PET-OMAD-S (machine-learned potential) predicts that SrMgCu2Ge2 [P-3m1] has a unit cell volume (Z = 1) of 110.8 Å³ and a volume per atom of 18.47 Å³.
r2SCAN meta-GGA gives AuNbB [Cmcm] a unit-cell volume (Z = 4) of 161.4 Å³.